Computed values

| Compound | Symmetry | Theory | Highest polar longitudinal frequency [cm-1] |
|---|---|---|---|
| RbTbZnTe$_3$ | Cmcm, orthorhombic | r²SCAN and r²SCAN+rVV10 | 196 |